First-principles data

[GGA-PBEsol] WTi2 [I4/mmm]: volume of the unit cell = 96.14 Å³, number of atoms in the cell = 6, volume per atom = 16.02 Å³
[r2SCAN+D3(BJ)] Hf2Ti2SnS10 [C2/m, monoclinic]: volume of the unit cell = 639.5 Å³, number of atoms in the cell = 30
[LDA] AgGaTe2 (silver gallium ditelluride) [P-4m2, tetragonal]: volume of the unit cell (4 atoms) = 116.5 Å³
[r²SCAN] HfCdGa2 [P4/mmm, tetragonal]: volume of the unit cell (4 atoms) = 71.56 Å³
[rev-vdW-DF2] Ag2WTe4 [I-42m, tetragonal]: volume of the unit cell = 445.6 Å³, number of formula units Z = 2
[WC] La2YLuO6 [P3m1]: volume of the unit cell (10 atoms) = 145.2 Å³
[rev-vdW-DF2] InBN2 [Aem2, orthorhombic]: volume of the unit cell = 183.1 Å³, number of atoms in the cell = 16
[r²SCAN] TlAlSi3O8 [P-1, triclinic]: volume of the unit cell (Z = 2) = 373.9 Å³
[r2SCAN+rVV10] Y3GaO6 [Cmc21]: volume of the unit cell (40 atoms) = 526.8 Å³
[MACE-MPA-0 (machine-learned potential)] HfSn3S4Te4 [C2]: volume of the unit cell = 704.4 Å³, number of formula units Z = 2
[PET-OMat-S (machine-learned potential)] MgPb2 [Pnma, orthorhombic]: volume of the unit cell = 344.2 Å³, number of formula units Z = 4
[MACE-MPA-0 (machine-learned potential)] Cd5Zn5S2Te8 [Cm, monoclinic]: volume of the unit cell (40 atoms) = 1246 Å³, volume per atom = 31.15 Å³
[HSE12s] hcp gold [P63/mmc, hexagonal]: volume of the unit cell = 35.43 Å³, number of atoms in the cell = 2
[PET-OMat-S (machine-learned potential)] C15 PuPt2: volume of the unit cell (24 atoms) = 457.6 Å³
[r2SCAN+U] Mg3Fe4V6O24 [P1, triclinic]: volume of the unit cell = 464.4 Å³, number of atoms in the cell = 37
[r2SCAN+rVV10] Bi2InTe3 [P2/m, monoclinic]: volume of the unit cell = 801.1 Å³, number of formula units Z = 4
[r²SCAN] Cs2BaO2 [P-1, triclinic]: volume of the unit cell = 597.3 Å³, number of formula units Z = 4
[r²SCAN] KYO2 [P63/mmc, hexagonal]: volume of the unit cell (8 atoms) = 128.1 Å³
[GGA-PBE] Au4C3 [R-3m]: volume of the unit cell (hexagonal axes) = 313.6 Å³, number of atoms in the cell = 21
[r2SCAN+rVV10] TaSe2Cl2 [P-1, triclinic]: volume of the unit cell (10 atoms) = 236.5 Å³, volume per atom = 23.65 Å³
[PET-OMAD-S (machine-learned potential)] CoNiSi4 [P4/mmm, tetragonal]: volume of the unit cell = 75.95 Å³, number of formula units Z = 1
[PBE+D3(BJ)] YNbSe2Te2 [P-6m2, hexagonal]: volume of the unit cell (Z = 1) = 156.7 Å³, volume per atom = 26.11 Å³
[PET-OMAD-S (machine-learned potential)] NbMoAuAl5 [Pmm2, orthorhombic]: volume of the unit cell (Z = 1) = 123.4 Å³
[PET-MAD-S 1.6 (machine-learned potential)] InGa2B2As5 [Imm2]: volume of the unit cell (Z = 2) = 391.8 Å³, volume per atom = 19.59 Å³
[PET-OMat-S (machine-learned potential)] ZrVMoGe2 [Pmc21, orthorhombic]: volume of the unit cell (Z = 2) = 164.4 Å³, volume per atom = 16.44 Å³
[r2SCAN+rVV10] CsGaAl2I8 [R-3, rhombohedral]: volume of the unit cell (hexagonal axes, Z = 3) = 1499 Å³, volume per atom = 41.63 Å³
[r²SCAN] Ti8ON4 [P-4m2, tetragonal]: volume of the unit cell (Z = 1) = 149.6 Å³
[MACE-MPA-0 (machine-learned potential)] Sc5Pd4Al [P4/mmm]: volume of the unit cell = 184.2 Å³, number of formula units Z = 1
[MACE-MPA-0 (machine-learned potential)] ordered Zr0.5Ti0.5Se2 [P-4m2, tetragonal]: volume of the unit cell (6 atoms) = 136.3 Å³, volume per atom = 22.71 Å³
[WC] Ag2ZnSiSSe3 [Cm]: volume of the unit cell (16 atoms) = 362.7 Å³, volume per atom = 22.67 Å³
[vdW-DF-cx] MgWO4 (magnesium wolframate) [Cmcm, orthorhombic]: volume of the unit cell (Z = 4) = 321.7 Å³
[r²SCAN] Ti4Fe2Ir4Pd2Zn3Ga [Fmm2, orthorhombic]: volume of the unit cell = 880.0 Å³, number of formula units Z = 4